DFT results

| Formula | Symmetry | System | Functional | Remark | Substitution energy [eV] |
|---|---|---|---|---|---|
| 6H-BaRuO3 | P63/mmc, #194 | Rb_Ba (site 1 of 2), 1 in 6 | SevenNet-0 (machine-learned potential) | - | 3.0 |
| Zr2Pd9Ge | P4/mmm | Nb substituting for Zr, 1 in 4 | r²SCAN | - | 1.9 |
| AlB2-type TiB2 | P6/mmm | Zn substituting for Ti, 1 in 8 | GGA-PBEsol | - | 5.3 |
| U3Fe2NiAl3 | P-62m, #189 | Zn_Al, 1 in 9 | GGA-PBEsol | doubtful | 0.4 |
| rutile-type SiO2 | - | As_Si, 1 in 8 | PBEsol+D3 | doubtful: it includes the strain energy of another functional's geometry | 7.3 |
| RbTe | Pbam, #55 | Ca_Rb, 1 in 16 | MACE-MPA-0 (machine-learned potential) | - | -0.6 |
| NbIr | Pmma | V substituting for Nb (site 2 of 2), 1 in 12 | OFR2 | doubtful: it includes the strain energy of another functional's geometry | 0.2 |
| ordered In0.6Ga0.4N | I-4m2, #119 | P_N (next to 4 Ga), 1 in 25 | r²SCAN+rVV10 | - | 1.3 |
| D022 VPt3 | I4/mmm, #139 | Ir_V, 1 in 8 | GGA-PBEsol | - | 1.8 |
| Ni | Fm-3m, #225 | Nb_Ni, 1 in 27 | OFR2 | doubtful: it includes the strain energy of another functional's geometry | -0.7 |
| Y2ScAlO6 | R-3 | Ca substituting for Sc, 1 in 4 | GGA-PBEsol | - | 4.7 |
| Al6P2As3Sb | P3m1 | Se substituting for As (site 3 of 3), 1 in 12 | r²SCAN | - | 0.7 |
| Ca2Rh4AlSi3 | C222, #21 | In_Si (4-fold site), 1 in 9 | r²SCAN | - | 0.6 |
| 2H-WSe2 | - | Ge_W, 1 in 18 | PET-OMat-S+D3(BJ) (machine-learned potential) | - | 3.4 |
| fluorite-type PtSn2 | Fm-3m | Sb substituting for Pt, 1 in 8 | HSE | doubtful: it includes the strain energy of another functional's geometry | 3.4 |
| GeBi4Te7 | P-3m1 | Hg substituting for Bi (site 1 of 2), 1 in 12 | DFT-LDA | doubtful: it includes the strain energy of another functional's geometry | 0.9 |
| Sr3Al2Si2 | C2/m, #12 | Sn_Al, 1 in 10 | SevenNet-0 (machine-learned potential) | - | -0.3 |
| 2H-WTe2 | P63/mmc, #194 | Ni_W, 1 in 8 | HSE | doubtful: it includes the strain energy of another functional's geometry | 1.5 |
| HgSe | P42/mnm | Ga substituting for Hg, 1 in 16 | HSE | doubtful: it includes the strain energy of another functional's geometry | -0.3 |
| Mg2AgInTe4 | I-42m | Ga substituting for In, 1 in 4 | r²SCAN+rVV10 | doubtful: it includes the strain energy of another functional's geometry | 0.2 |
| Hf2TiMoN2 | Amm2, #38 | B_N (next to 4 Hf, 1 Mo and 1 Ti), 1 in 8 | r²SCAN+SOC | doubtful: it includes the strain energy of another functional's geometry | 2.5 |
| Co | Fm-3m, #225 | Ca_Co, 1 in 27 | DFT-LDA | doubtful: it includes the strain energy of another functional's geometry | 2.3 |
| Ti3Ni4Si4 | C2/m, #12 | Zr_Ti (6-fold site), 1 in 9 | HSE | doubtful: it includes the strain energy of another functional's geometry | -0.7 |
| Ru2Al3 | I4/mmm, #139 | Pt_Al (next to 6 Al and 8 Ru), 1 in 15 | GGA-PBEsol | - | 1.4 |
| GeSi4C2 | Cm, #8 | Sn_Si (site 5 of 8), 1 in 24 | BEEF-vdW | - | 2.0 |